Computed values

formula	symmetry	system	lab value	method	remark	result
S8 Sc1 Y6	Fm-3m	-	-	r2SCAN meta-GGA	-	unscreened plasma energy of free electrons 4.35 eV; lowest plasmon 2.33 eV; width of clear window above plasmon 0.00 eV; plasmonic quality −ε1/ε2 at 633 nm 1.7; sunlight absorbed by an opaque piece 39 %; daylight through a 10 nm film 85 %
film of hafnium tritelluride (10-1) on strontium cyanamide (01-12)	-	-	-	r²SCAN+rVV10 with HSE06 band edges	this method failed a lab check: a barrier's change between two metals on one substrate	electron barrier 2.84 eV; hole barrier 1.57 eV
Ag2 P1 Se3	P2_12_12_1	Sb-on-Se substitution (SbSe), Wyck. 4a, frac. coords. 0.08 0.68 0.04, most defect-favoring growth limit	-	r²SCAN with HSE06 band edges	-	formation energy with Fermi level in mid gap 1.18 eV
C:H glass (81 at.% C and 19 at.% H, 2.206 g/cc)	-	-	-	r²SCAN+rVV10	a learned potential made the glass	Cahill-Pohl minimum thermal conductivity at 300 K 1.9 W/(m K); Cahill-Pohl minimum thermal conductivity at high temperature 3.5 W/(m K); longitudinal speed of sound 11.4 km/s; transverse speed of sound 6.30 km/s
YPS4	P21/c	-	-	HSE06 hybrid DFT	-	calculated least direct gap 3.16 eV; calculated band gap with spin-orbit coupling 3.16 eV
K2AuCl4	P4/mmm	-	-	r²SCAN+rVV10	-	electron density of states mass 14 m_e; effective density of conduction states at 300 K 1.4e+21 per cm³; distance to the next conduction band of its spin 1.78 eV; hole mass 4.6 m_e; hole density of states mass 11 m_e; effective density of valence states at 300 K 9.1e+20 per cm³
GdV0.125Ga0.875O3	Pnma	random alloy	-	r²SCAN+U	-	volume 11.3 Å³ per atom
Ag2 Al1 Ge1 Se4	I-4	-	-	HSE06 hybrid DFT	-	sizes of the largest moments within atomic spheres (Ge) 0.14 μB; sizes of the largest moments within atomic spheres (Se) 0.11 μB
BeZn3S4	P-43m	-	-	PET-OMat-S (machine-learned potential)	-	lowest optical phonon at the zone centre (negative if imaginary) 94.08 cm⁻¹
O3 P2	P2_1/c	-	P4O6 (P21/m): cohesive energy 4393.7 kJ/mol (298 K); P4O6 (monoclinic, P21/m): density 2.136 g/cm³ (293 K)	r²SCAN+rVV10	-	energy above hull 167 meV/atom; cohesive energy 4.78 eV/atom; density 2.48 g/cm³
Cs1 O12 Se2 Ta3	P-3m1	geometry optimized with r2SCAN	-	QSGW	-	calculated band gap 6.02 eV
Ni1 Pd1 Y6	Pmc2_1	-	-	r2SCAN meta-GGA	-	resistivity times mean free path along worst axis 55.6 ×10⁻¹⁶ Ω m²; spin polarisation of current -7 %